Simulation summary

formula; symmetry; method; remark; result
Sr2HfFeO6; Fm-3m; LAK; -; "volume of the unit cell (40 atoms) 494.1 Å³; volume per atom 12.35 Å³"
InGaP2; P3m1; GGA-PBE; -; "cell volume V 283.5 Å³; number of formula units Z 3"
C4H16Cl4FeN2; P2_1/c; rVV10; -; unit cell volume (Z = 4) 1200 Å³
La4InSbS9; P4_12_12; B3LYP; it relaxed far from the starting structure; unit-cell volume (Z = 8) 3265 Å³
ZrTa2Al4; I4/mmm; GGA-PBEsol; -; conventional cell volume (Z = 2) 241.6 Å³
LuGa2; P6/mmm; GGA-PBEsol; -; "unit cell volume (Z = 1) 55.11 Å³; volume per atom 18.37 Å³"
C11b rhenium disilicide; -; r2SCAN+rVV10; -; "cell volume 77.88 Å³; number of formula units Z 2; volume per atom 12.98 Å³"
Ba2CaLaSe4; P2/m; r2SCAN+rVV10; -; "conventional cell volume (8 atoms) 248.1 Å³; volume per atom 31.01 Å³"